Calculated properties

1. chalcopyrite ZnSiAs2 (I-42d): a fit to the RPA's screening (on r²SCAN's bands) inverse screening length 1.22 Å⁻¹
2. gamma′-trinickel aluminide (Pm-3m), (111) surface plane, film thickness 4.1 Å: DFT (PBEsol) density of states N(E) averaged over approximately EF ± 0.2 eV 1.221 states/eV per atom, near-EF spin polarization -58.94 %, highest spin moment of any atom 0.358 Bohr magnetons
3. K4CdAs2 (R-3m): r²SCAN+rVV10 calculated density 2.64 g/cm^3, cohesive energy 2.12 eV atom⁻¹
4. YbLu2ScO6 (R3): r2SCAN meta-GGA mean atomic volume 13.1 Å3/atom